Computed values

Tl<sub>2</sub>CuMnCl<sub>6</sub> in I4/m; HSE06; size of the largest magnetic moment inside any manganese atomic sphere: 4.38 μB; size of the largest magnetic moment inside any copper atomic sphere: 0.60 μB